PET-MAD-S 1.6 (machine-learned potential) run on Al2La2Se (C2/m) finished: volume of the conventional unit cell = 271.0 Å³, number of atoms in the cell = 10
DFT-LDA run on S3SeTeZn5 (Imm2) finished: conventional cell volume = 417.9 Å³, number of formula units Z = 2
r2SCAN meta-GGA run on AsMgPd2 (Fm-3m) finished: unit cell volume (16 atoms) = 249.6 Å³
r2SCAN meta-GGA run on Ir6RuW5 (Immm) finished: conventional cell volume (24 atoms) = 353.0 Å³
r2SCAN0 run on CaCs2F6Mg (P63/mmc) finished: unit cell volume = 674.4 Å³, number of atoms in the cell = 40
r2SCAN+rVV10 run on AlI3 (P21/c) finished: conventional cell volume = 654.9 Å³, number of atoms in the cell = 16, volume per atom = 40.93 Å³
MACE-MPA-0 (machine-learned potential) run on GeO8SiZr2 (I-4) finished: unit-cell volume (24 atoms) = 253.8 Å³
r2SCAN meta-GGA run on MoPt3Zn2 (P4/mmm) finished: unit cell volume = 87.06 Å³, number of formula units Z = 1
r2SCAN+rVV10 run on Fr2NaAlI6 (Fm-3m) finished: volume of the unit cell (Z = 4) = 1623 Å³
RPBE run on AgPd2Sn2 (P3m1) finished: conventional cell volume (Z = 1) = 103.2 Å³
MS2 run on CdHgSe2 (P-4m2) finished: unit-cell volume = 115.9 Å³, number of atoms in the cell = 4
PET-OMat-S (machine-learned potential) run on BaBiNa (P4/nmm) finished: cell volume V (Z = 2) = 229.3 Å³
r2SCAN meta-GGA run on K3Ba2N (P-3m1) finished: cell volume = 301.3 Å³, number of atoms in the cell = 6
r2SCAN meta-GGA run on BiCdO3 (R3) finished: volume of the unit cell (hexagonal axes) = 432.3 Å³, number of formula units Z = 6
r2SCAN meta-GGA run on LiGaSe2 (I-42d) finished: cell volume (16 atoms) = 373.4 Å³
PET-OMat-S (machine-learned potential) run on Co3F4O2 (Pmn21) (remark: not the ground state) finished: conventional cell volume (18 atoms) = 200.2 Å³